Computed values

Ba2YIrO6 (space group Fm-3m) / r2SCAN / Ir spin moment magnitude (with SOC): 0.75 μ_B / total m_s (with SOC): 1.76 μB per formula unit